At the r2SCAN+U level, FeRbF₄ [Pbcn, no. 60] shows a total magnetization per formula unit of 0.00 μB. According to AM05, Cu₂Pt₂Co [P3̄m1, no. 164] (remark: another spin order may be lower) has a net magnetic moment of 2.14 μB/formula unit. At the PBEsol level, Cr4AlSnC2 [P-6m2] (remark: another spin order may be lower) shows a total magnetization per formula unit of 0.96 μB. According to r2SCAN+rVV10, double perovskite AlNaK₂H₆ has a magnetic moment of 0.00 μB/formula unit.